According to hybrid DFT (HSE06), Pb2HfTiO6 (Pmm2) has a unit cell volume of 136.4 Å³ and a number of formula units Z of 1.
At the r²SCAN+rVV10 level, InGa3Sb4 (P-43m) shows a unit cell volume of 240.2 Å³ and a number of formula units Z of 1.
At the DFT (PBEsol) level, MnGaB (Cmmm) shows a cell volume V (Z = 4) of 128.3 Å³.
According to r²SCAN+rVV10, Rb2InGaBr6 (Fm-3m) has a cell volume V of 1360 Å³ and a number of formula units Z of 4.
At the r²SCAN+rVV10 level, pyrargyrite Ag3SbS3 shows a conventional cell volume (hexagonal axes) of 921.5 Å³, a number of atoms in the cell of 42 and a volume per atom of 21.94 Å³.
According to TM, BaSr2Au3O6 (C2/m) has a cell volume V (24 atoms) of 499.8 Å³ and a volume per atom of 20.82 Å³.
According to SevenNet-l3i5 (machine-learned potential), La2AuCu (Pmn2_1) has a conventional cell volume of 212.4 Å³ and a number of formula units Z of 2.
At the DFT (PBEsol) level, ordered Ba0.75Ca0.25TaIr (I4mm) shows a unit cell volume (24 atoms) of 613.7 Å³.
According to DFT (PBE), SrSi (Cmcm) has a unit cell volume of 222.3 Å³ and a number of atoms in the cell of 8.
At the DFT (PBE) level, ZrSn2GeSi2N8 (Pm) shows a conventional cell volume (14 atoms) of 197.9 Å³.
According to r²SCAN+rVV10, YMnTe3 (P21/m) has a conventional cell volume (Z = 2) of 276.6 Å³.
According to DFT (r2SCAN), K3BN2 (P2_1/c) has a cell volume V (Z = 4) of 466.1 Å³.
At the rigid-ion Morse (force field) level, ordered Ge0.25Sn0.75O2 (P2/m) shows a cell volume (12 atoms) of 135.5 Å³.
According to HSE12, CsSrSb (P6_3/mmc) has a unit cell volume (Z = 2) of 235.5 Å³.
According to rigid-ion Morse (force field), BaCaAl2O5 (Cm) has a unit cell volume (36 atoms) of 452.5 Å³.
According to r²SCAN+U+rVV10, BiMnO3 (Cc) has a unit cell volume of 244.4 Å³ and a number of formula units Z of 4.
At the optB88-vdW level, NaScN2I2 (P4/mbm) shows a cell volume V of 353.9 Å³ and a number of atoms in the cell of 12.
According to hybrid DFT (HSE06), LiCrO2 (Fd-3m) has a unit cell volume of 553.6 Å³, a number of atoms in the cell of 64 and a volume per atom of 8.650 Å³.
According to r²SCAN+SOC, Pd2MgCu3 (P4/mmm) has a conventional cell volume (Z = 1) of 82.39 Å³.
At the PBEsol+D3 level, HgS (P63mc) shows a volume of the conventional unit cell (12 atoms) of 296.9 Å³.
At the hybrid DFT (HSE06) level, Li2CaPbBr6 (R3) shows a cell volume (hexagonal axes) of 877.9 Å³, a number of atoms in the cell of 30 and a volume per atom of 29.26 Å³.
At the DFT (PBE) level, Ta8C5 (R-3m) shows a conventional cell volume (hexagonal axes) of 516.2 Å³ and a number of atoms in the cell of 39.
At the DFT (PBEsol) level, Pt3NiGe2Si2 (Pm) shows a unit cell volume of 119.3 Å³ and a number of atoms in the cell of 8.
At the DFT (r2SCAN) level, LiMnCl3 (R3c) shows a volume of the unit cell (hexagonal axes) of 605.1 Å³ and a number of atoms in the cell of 30.